| Formula | Symmetry | System | Method | Remark | Result | experiment |
|---|---|---|---|---|---|---|
| SnEuCs2Cl6 | Fm-3m, cubic | - | r2SCAN+rVV10 | - | Js 0.24 T | - |
| ordered SnSTe0.75Se0.25 | Pm, monoclinic | - | HSE06+D3(BJ) | doubtful: it includes the strain energy of another functional's geometry | formation enthalpy -0.4 eV/atom | - |
| ThSm2S5 | Pnma, orthorhombic | - | r2SCAN | 4f levels left out | ΔE_hull 9 meV/atom; crystal density 6.23 g cm⁻³ | - |
| La2SiO4CN2 | P-1, triclinic | - | HSE06 | - | clamped-ion dielectric permittivity ε(∞) 3.59; refractive index (RI) 1.89; birefringence 0.250; below-gap reflectance 0.095; electronic polarizability 15.6 Å³ per formula unit | - |
| Al2CoSc6 | P-62m, hexagonal | - | r2SCAN | - | formation enthalpy -0.3 eV/atom | - |
| VNbO5 | Pnma, orthorhombic | neutral vanadium vacancy, vanadium-rich environment | r2SCAN | - | defect formation enthalpy ΔHf 11.8 eV | - |
| Ga3Ag2Ca | P6/mmm, hexagonal | - | r2SCAN | - | unscreened Drude plasma energy 6.33 eV; lowest plasmon excitation energy 12.21 eV; localised surface plasmon Q factor (−ε1/ε2) for 633 nm light 0.89; total solar absorptance of an opaque surface 30 %; T_vis of a 10 nm film 34 %; width of the hyperbolic frequency range 0.00 eV | - |
| Al6Si5 | R-3c, rhombohedral | - | PBEsol | - | formation enthalpy 0.1 eV/atom | - |
| Cr3B4 | Immm | - | r2SCAN+DMFT at 600 K with a fixed double counting, paramagnetic | - | paramagnetic DMFT band gap 0.0 eV; ratio of the DMFT effective mass to the band mass 1.44; DMFT electronic specific heat coefficient per formula unit 18.9 mJ/(mol K²); largest single-axis instantaneous local moment from dynamical mean-field theory 1.96 μB; maximum persistent local moment μ_loc (one Cartesian component, paramagnetic DMFT) 0.46 μB | band gap = 0 eV (metallic, no gap) |
| Ni2Mn3FeP6O24 | P1, triclinic | - | r2SCAN+U | - | volume 12 Å^3/atom | - |
| rock salt NaBr | - | bromine vacancy hopping, +1 charge state | r2SCAN | - | single-hop diffusion barrier at the shortest hop distance of 4.21 Å 0.78 eV | - |
| MgB2O4 | I4/m, tetragonal | - | MACE-MPA-0 (machine-learned potential) | - | formation enthalpy -2.5 eV/atom | - |
| NpCs2O4 | I4/mmm, tetragonal | - | Boltzmann equation in r2SCAN+rVV10 | without scattering by spins | ratio of κL in the most conductive direction to that in the least conductive at 300 K (Boltzmann transport, r²SCAN) 4.07; lowest principal lattice thermal conductivity at 300 K from the phonon Boltzmann equation with r2SCAN force constants 1.51 W/m·K; average κ_lat (r2SCAN+vdW, 300 K) 4.6 W/m·K | - |
| Nb2SrKO6 | P4/mmm, tetragonal | - | r2SCAN | - | energy above the lowest-energy combination of other phases -19 meV/atom; total DOS at the Fermi energy 0.19 per eV per atom | - |
| TiRu6Si5 | C2/m | - | r2SCAN+SOC | - | DOS near EF (about ±0.4 eV) 0.159 states/eV per atom | - |
| SnZnSi4O10 | P4/ncc, tetragonal | - | r2SCAN | - | energy separation between the two highest valence bands 0.00 eV | - |
| CoCrB3 | Cmcm, orthorhombic | - | r2SCAN | - | magnitude of the Co quadrupole coupling constant 13.1 MHz; highest NQR transition frequency for Co 2.68 MHz | - |
| BaMg2P2 | P-3m1 | - | HSE06+SOC | - | carrier concentration n = p in the undoped material at 900 K 2.6e+15 per cm³ | - |
| Zr2Ir2Cu | C2/c | on the lattice of Zr2Co2Cu | BLYP | - | DOS near EF (about ±0.2 eV) 0.763 states/eV per atom | - |
| MoTe2 | P-6m2, hexagonal | molybdenum vacancy, Wyckoff site 2h, x = 1/3, y = 2/3, z = 0.32, optimal growth conditions for forming this defect | r2SCAN+rVV10 with HSE06 band edges | further charges may be stable | formation energy with the Fermi level at midgap 2.69 eV | - |
| Be17W2 | R-3m, rhombohedral | - | r2SCAN+rVV10 | - | total magnetic moment per atom 0.0 μ_B/atom | - |
| BiLa3Te2 | Immm, orthorhombic | - | r2SCAN+rVV10 | - | density of states at the Fermi energy 0.55 per eV per atom | - |
| Ga2CuIr4Fe | P4/mmm, tetragonal | - | r2SCAN | - | bandgap calculated with spin–orbit coupling (SOC) 0.00 eV | - |
| AlGa2Pt2NiZr3 | Amm2, orthorhombic | - | r2SCAN | - | magnitude of the Ga quadrupole coupling constant 10.3 MHz; highest NQR transition frequency for Ga 5.15 MHz; Vzz(Al) -0.78 ×10²¹ V/m²; asymmetry parameter η of the Al EFG tensor 0.15; magnitude of the Al quadrupole coupling constant 2.77 MHz; highest NQR transition frequency for Al 0.827 MHz | - |